{"formula": "low quartz (silica)", "case": "Fᵢ–C_Si pair", "xc": "PBE0", "remark": "C_Si–F_i(+1) can rearrange into a lower defect; C_Si–F_i can rearrange into a lower defect; F_i(+1) can rearrange into a lower defect; F_i can rearrange into a lower defect", "binding energy of the complex (positive = bound) for (C_Si-Fᵢ)• formed from C_Si× + Fᵢ• [eV]": 1.86}
{"formula": "Fm-3m LiBr(100) on P42/nmc ZrO2(100)", "xc": "r²SCAN+rVV10", "work of separation [J/m2]": 0.57, "smallest cross-interface atomic separation [angstrom]": 1.88, "interfacial dipole [eV]": 0.24}
{"formula": "TmCo₂Ga₃(010) slab", "sg": "Cmcm, #63", "xc": "r²SCAN", "vacuum work function [eV]": 4.20}
{"formula": "C₁₂H₁₃NO", "sg": "P2₁, #4", "xc": "r²SCAN+rVV10", "formation energy from the elements [eV/atom]": -0.12}
{"formula": "NbV₅C₃", "sg": "C2/m, #12", "xc": "r²SCAN", "formation energy from the elements [eV/atom]": -0.47}
{"formula": "I4̄2d ZnSiAs₂ (101)/I4̄2d ZnGeP₂ (101), coincidence cell 2", "xc": "r²SCAN+rVV10 with HSE06 band edges", "remark": "not checked against measurements", "VBO (ZnSiAs₂ − ZnGeP₂) [eV]": 0.29, "CBO (ZnSiAs₂ − ZnGeP₂) [eV]": 0.12}
{"formula": "Mn₂VO₄", "sg": "C2/m, #12", "case": "keeping the Zn₂VO₄ lattice", "xc": "GGA-PBEsol", "average DOS within approximately ±0.2 eV of the Fermi level [states/eV per atom]": 0.499, "spin polarization near E_F [%]": 74.40, "maximum spin magnetic moment on a single atom [Bohr magnetons]": 3.704}
{"formula": "P4̄m2 InGaP₂ (100) [zincblende (110)]/I4/mmm BaO₂ (001)", "xc": "r²SCAN+rVV10 with HSE06 band edges", "VBO (InGaP₂ − BaO₂) [eV]": 1.90, "CBO (InGaP₂ − BaO₂) [eV]": -0.174}
{"formula": "GaAl3O6", "sg": "R-3", "xc": "r²SCAN", "modulus of elasticity in shear [GPa]": 145, "modulus of elasticity [GPa]": 366, "Poisson's coefficient ν": 0.26, "ρ_calc [g/cm^3]": 4.66, "bulk modulus under hydrostatic loading [GPa]": 251, "universal elastic anisotropy (A_U)": 0.19}
{"formula": "calcium silicon nitride (CaSiN₂)", "sg": "I4̄2d, #122", "xc": "GGA-PBEsol", "lowest q = 0 optical phonon frequency ν_opt (minus sign if imaginary) [cm^-1]": 158.4, "average electronic part of the relative permittivity": 5.068, "orientationally averaged refractive index in the long-wavelength limit": 2.251, "birefringence Δn (n_e − n_o)": -0.033}
{"formula": "NiMn(PO₄)₂", "sg": "P2₁/m, #11", "xc": "r²SCAN+U", "bulk-to-shear modulus ratio": 1.29, "longitudinal wave velocity [km s⁻¹]": 6.55, "v_t [km s⁻¹]": 4.05, "Debye sound velocity v_D [km s⁻¹]": 4.47, "Debye temperature θ_D [K]": 605, "κ_min [W/m·K]": 1.7}
{"formula": "a-O₀.₅₇₁₄Zn₀.₂₈₅₇Sn₀.₁₄₂₉", "xc": "r²SCAN+rVV10", "remark": "a learned potential made the glass; this method failed its lab check; its conductivities tend to be low", "thermal conductivity (Allen-Feldman, 100 K) [W/m·K]": 0.461, "thermal conductivity (Allen-Feldman, 150 K) [W/m·K]": 0.601, "thermal conductivity (Allen-Feldman, 200 K) [W/m·K]": 0.695, "thermal conductivity (Allen-Feldman, 250 K) [W/m·K]": 0.760, "thermal conductivity (Allen-Feldman, 400 K) [W/m·K]": 0.859, "thermal conductivity (Allen-Feldman, 500 K) [W/m·K]": 0.888}
{"formula": "Mg₃ZnO₄", "sg": "P4/mmm, #123", "case": "point defect N_O, 1d site at (0.5, 0.5, 0.5)", "xc": "r²SCAN with HSE06 band edges", "ZPL of the conduction-band-to-defect transition (initial charge state 0) [eV]": 2.93, "Franck-Condon shift d_FC for capture of an electron by a center of charge 0 [eV]": 0.88, "⟨ħω⟩ (e⁻ capture, initial q = 0) [meV]": 65, "lower bound on the electron–phonon coupling strength (Huang–Rhys S) for electron capture at defect charge 0": 13.5, "emission peak energy for radiative electron capture in charge state 0 [eV]": 2.05}
{"formula": "V4Cr3", "sg": "R-3m", "xc": "r²SCAN", "reflectivity (450 nm) [%]": 56, "reflectivity (550 nm) [%]": 59, "reflectivity (633 nm) [%]": 61, "reflectivity (650 nm) [%]": 61}
{"formula": "SrAg₇Zn₅", "sg": "Imm2, #44", "xc": "r²SCAN", "ħω_p [eV]": 5.83, "rms band velocity at the Fermi level [×10⁵ m/s]": 8.62, "ρλ [×10⁻¹⁶ Ω m²]": 13.0, "smallest intraband plasma frequency [eV]": 5.64, "highest plasma frequency ω_p in any direction [eV]": 6.09, "resistivity × MFP along the best axis [×10⁻¹⁶ Ω m²]": 11.8}
{"formula": "Pd₂InGa₂", "sg": "P3̄m1, #164", "xc": "r²SCAN", "worst-axis ρ_0λ [×10⁻¹⁶ Ω m²]": 17.2}